[GGA-PBEsol] SrB2HfO6 (#167): direction-averaged hole mass m_h (harmonic mean) = 2.188 m0, G_VRH = 41.34 GPa, VRH Young's modulus = 110.2 GPa, single-crystal elastic constant C11 = 229.8 GPa, single-crystal elastic constant C12 = 79.66 GPa